Computed values

Calculations on the Y 3d core level of cubic Y2O3 (space group Ia-3) (reference: yttrium, in space group 194) with r²SCAN yield a binding energy relative to the valence band maximum of 154.54 eV, a BE shift of -1.26 eV, an initial-state contribution to the binding energy shift of -3.72 eV and a core-level shift due to final-state effects of 2.46 eV.